formula; space group; system; functional; electronic heat capacity coefficient [mJ/(mol K²)]
YRh; P21/m, monoclinic; -; PBEsol+DMFT; 0.876
Hf3Zr3MnInBi; P3, trigonal; superlattice with a 2 + 2 repeat; PBEsol+DMFT; 26.190